Simulation summary

NbPd6Pt2 (C2/m) by DFT (r2SCAN) -> convex hull distance ΔE_hull 0.0 meV per atom, cohesive energy of the solid 5.05 eV/atom, DOS at the Fermi level 0.71 per eV per atom, γ_band 15.12 mJ/(mol K²), mass density 13.65 g cm⁻³, ΔHf (incl. SOC) -0.331 eV/atom
Ba2CuO4 (I4/mmm) by DFT (r2SCAN) -> convex hull distance ΔE_hull 64 meV per atom, cohesive energy of the solid 4.69 eV/atom, DOS at the Fermi level 0.34 per eV per atom, γ_band 5.53 mJ/(mol K²), mass density 6.44 g cm⁻³
Hf3Ga2Al2 (Immm) by DFT (r2SCAN) -> convex hull distance ΔE_hull 92 meV per atom, cohesive energy of the solid 5.04 eV/atom, DOS at the Fermi level 0.28 per eV per atom, γ_band 4.69 mJ/(mol K²), mass density 9.66 g cm⁻³, ΔHf (incl. SOC) -0.474 eV/atom
Sc3IrGe3 (Cmcm) by DFT (r2SCAN) -> convex hull distance ΔE_hull 79 meV per atom, cohesive energy of the solid 5.28 eV/atom, DOS at the Fermi level 0.66 per eV per atom, γ_band 10.92 mJ/(mol K²), mass density 7.17 g cm⁻³, ΔHf (incl. SOC) -0.875 eV/atom
GaOZr3 (Cmcm) by DFT (r2SCAN) -> convex hull distance ΔE_hull 0.0 meV per atom, cohesive energy of the solid 6.05 eV/atom, DOS at the Fermi level 0.47 per eV per atom, γ_band 5.60 mJ/(mol K²), mass density 7.04 g cm⁻³
HfN5Sc5 (C2/m) by DFT (r2SCAN) -> convex hull distance ΔE_hull 28 meV per atom, cohesive energy of the solid 6.56 eV/atom, DOS at the Fermi level 0.28 per eV per atom, γ_band 7.3 mJ/(mol K²), mass density 5.71 g cm⁻³, ΔHf (incl. SOC) -1.970 eV/atom
AuGeSe3 (C2/m) by r2SCAN+rVV10 -> convex hull distance ΔE_hull 80 meV per atom, cohesive energy of the solid 3.33 eV/atom, DOS at the Fermi level 0.39 per eV per atom, γ_band 4.60 mJ/(mol K²), mass density 6.66 g cm⁻³, ΔHf (incl. SOC) -0.133 eV/atom
Cu2Hf3Ir (P-3m1) by DFT (r2SCAN) -> convex hull distance ΔE_hull 29 meV per atom, cohesive energy of the solid 6.14 eV/atom, DOS at the Fermi level 0.72 per eV per atom, γ_band 10.14 mJ/(mol K²), mass density 13.94 g cm⁻³, ΔHf (incl. SOC) -0.484 eV/atom
AgCa3Ni (P21/m) by DFT (r2SCAN) -> convex hull distance ΔE_hull 27 meV per atom, cohesive energy of the solid 2.91 eV/atom, DOS at the Fermi level 0.60 per eV per atom, γ_band 7.10 mJ/(mol K²), mass density 3.54 g cm⁻³
RbKPS4 (P21/m) by r2SCAN+rVV10 -> convex hull distance ΔE_hull 102 meV per atom, cohesive energy of the solid 3.40 eV/atom, DOS at the Fermi level 0.07 per eV per atom, γ_band 1.12 mJ/(mol K²), mass density 2.21 g cm⁻³
La2Rh (R-3m) by DFT (r2SCAN) -> convex hull distance ΔE_hull 16 meV per atom, cohesive energy of the solid 5.03 eV/atom, DOS at the Fermi level 0.91 per eV per atom, γ_band 6.45 mJ/(mol K²), mass density 6.55 g cm⁻³
CaGa2Sr2 (P4/mbm) by DFT (r2SCAN) -> convex hull distance ΔE_hull 67 meV per atom, cohesive energy of the solid 2.64 eV/atom, DOS at the Fermi level 0.89 per eV per atom, γ_band 10.50 mJ/(mol K²), mass density 3.60 g cm⁻³
BiMg2O4 (Fd-3m) by DFT (r2SCAN) -> convex hull distance ΔE_hull 59 meV per atom, cohesive energy of the solid 4.55 eV/atom, DOS at the Fermi level 0.05 per eV per atom, γ_band 0.77 mJ/(mol K²), mass density 6.19 g cm⁻³, ΔHf (incl. SOC) -2.054 eV/atom
Ge4La3Pt2Rh2 (Immm) by DFT (r2SCAN) -> convex hull distance ΔE_hull 0.0 meV per atom, cohesive energy of the solid 5.62 eV/atom, DOS at the Fermi level 0.55 per eV per atom, γ_band 14.2 mJ/(mol K²), mass density 9.44 g cm⁻³, ΔHf (incl. SOC) -1.110 eV/atom
Li3NpTi2S6 (P-1) by DFT (r2SCAN) -> convex hull distance ΔE_hull 43 meV per atom, cohesive energy of the solid 4.70 eV/atom, DOS at the Fermi level 0.07 per eV per atom, γ_band 1.8 mJ/(mol K²), mass density 4.20 g cm⁻³, ΔHf (incl. SOC) -1.679 eV/atom
Al2Sr8Zn (C2/m) by DFT (r2SCAN) -> convex hull distance ΔE_hull 35 meV per atom, cohesive energy of the solid 2.19 eV/atom, DOS at the Fermi level 0.52 per eV per atom, γ_band 13.4 mJ/(mol K²), mass density 3.10 g cm⁻³